Simulation summary

## Ca3Pt5Zn6 [Pmmn, orthorhombic]
DFT-r2SCAN results
g(E_F): 0.37 per eV per atom

## LaRhZn3 [P21/m, monoclinic]
DFT-r2SCAN results
g(E_F): 0.47 per eV per atom

## Fe3Al2Si4 [Cmcm, orthorhombic]
DFT-r2SCAN results
g(E_F): 0.17 per eV per atom

## Fe2GeSi [P4/mmm, tetragonal]
DFT-r2SCAN results
g(E_F): 0.11 per eV per atom

## BaNiPu2N4 [Cmcm, orthorhombic]
DFT-r2SCAN results
g(E_F): 0.37 per eV per atom

## Ca4LaY3Se8 [R-3m]
r2SCAN+rVV10 results
g(E_F): 0.40 per eV per atom

## La3AgSn3 [C2/m, monoclinic]
DFT-r2SCAN results
g(E_F): 0.46 per eV per atom

## UMo6S8 [R-3, rhombohedral]
DFT-r2SCAN results
g(E_F): 0.42 per eV per atom